Simulation summary

BaSrMg2Si2 (space group P4mm) was studied in r²SCAN, where its rms displacement along one axis at 298 K (Ba) equals 0.102 Å, its rms displacement along one axis at 298 K (Sr) equals 0.112 Å, its rms displacement along one axis at 298 K (Mg) equals 0.101 Å and its rms displacement along one axis at 298 K (Si) equals 0.096 Å.

CsEuSiS4 (space group P2_12_12_1, orthorhombic) was studied in r2SCAN+rVV10, where its rms displacement along one axis at 298 K (Cs) equals 0.166 Å, its rms displacement along one axis at 298 K (Eu) equals 0.110 Å, its rms displacement along one axis at 298 K (Si) equals 0.106 Å and its rms displacement along one axis at 298 K (S) equals 0.120 Å.

Ba2Mn(OH)6 (space group P2_1/c, monoclinic) was studied in r2SCAN+U, where its rms displacement along one axis at 298 K (Ba) equals 0.108 Å, its rms displacement along one axis at 298 K (Mn) equals 0.106 Å, its rms displacement along one axis at 298 K (O) equals 0.125 Å and its rms displacement along one axis at 298 K (H) equals 0.178 Å.

Within r2SCAN+rVV10, TlGdTe2 (space group R-3m, rhombohedral) is found to have a rms displacement along one axis at 298 K (Tl) of 0.155 Å, a rms displacement along one axis at 298 K (Gd) of 0.104 Å and a rms displacement along one axis at 298 K (Te) of 0.107 Å.

Within r²SCAN, Sr3Al2TiO9 (space group P-3m1) is found to have a rms displacement along one axis at 298 K (Sr) of 0.075 Å, a rms displacement along one axis at 298 K (Al) of 0.060 Å, a rms displacement along one axis at 298 K (Ti) of 0.066 Å and a rms displacement along one axis at 298 K (O) of 0.077 Å.

Within r²SCAN, V4SiSe4S4 (space group F-43m, cubic) is found to have a rms displacement along one axis at 298 K (V) of 0.084 Å, a rms displacement along one axis at 298 K (Si) of 0.078 Å, a rms displacement along one axis at 298 K (Se) of 0.081 Å and a rms displacement along one axis at 298 K (S) of 0.088 Å.

DyPtAs (space group P6_3/mmc, hexagonal) was studied in r²SCAN, where its rms displacement along one axis at 298 K (Dy) equals 0.088 Å, its rms displacement along one axis at 298 K (Pt) equals 0.093 Å and its rms displacement along one axis at 298 K (As) equals 0.082 Å.

C12H22N2O2S2 (space group P-1, triclinic) was studied in r2SCAN+rVV10, where its rms displacement along one axis at 298 K (C) equals 0.160 Å, its rms displacement along one axis at 298 K (H) equals 0.229 Å, its rms displacement along one axis at 298 K (O) equals 0.191 Å, its rms displacement along one axis at 298 K (N) equals 0.156 Å and its rms displacement along one axis at 298 K (S) equals 0.188 Å.

Within r2SCAN+U, Cr2O3 (space group R-3c, rhombohedral) is found to have a rms displacement along one axis at 298 K (Cr) of 0.052 Å and a rms displacement along one axis at 298 K (O) of 0.062 Å.

Rb2MnU3O11 (space group R-3c, rhombohedral) was studied in r2SCAN+U, where its rms displacement along one axis at 298 K (Rb) equals 0.106 Å, its rms displacement along one axis at 298 K (Mn) equals 0.087 Å, its rms displacement along one axis at 298 K (U) equals 0.064 Å and its rms displacement along one axis at 298 K (O) equals 0.095 Å.

B1 RbF was studied in r²SCAN, where its rms displacement along one axis at 298 K (Rb) equals 0.137 Å and its rms displacement along one axis at 298 K (F) equals 0.147 Å.

Within r²SCAN, YSbF8 (space group P21/m) is found to have a rms displacement along one axis at 298 K (Y) of 0.089 Å, a rms displacement along one axis at 298 K (Sb) of 0.089 Å and a rms displacement along one axis at 298 K (F) of 0.127 Å.

Within r²SCAN, SrTiSi3O9 (space group P-6c2) is found to have a rms displacement along one axis at 298 K (Sr) of 0.110 Å, a rms displacement along one axis at 298 K (Ti) of 0.068 Å, a rms displacement along one axis at 298 K (Si) of 0.065 Å and a rms displacement along one axis at 298 K (O) of 0.091 Å.

CsLiSeO4 (space group P31c, trigonal) was studied in r²SCAN, where its rms displacement along one axis at 298 K (Cs) equals 0.142 Å, its rms displacement along one axis at 298 K (Li) equals 0.136 Å, its rms displacement along one axis at 298 K (Se) equals 0.108 Å and its rms displacement along one axis at 298 K (O) equals 0.161 Å.

Within r2SCAN+U, MnGe2F6 (space group P21/c) is found to have a rms displacement along one axis at 298 K (Mn) of 0.145 Å, a rms displacement along one axis at 298 K (Ge) of 0.163 Å and a rms displacement along one axis at 298 K (F) of 0.183 Å.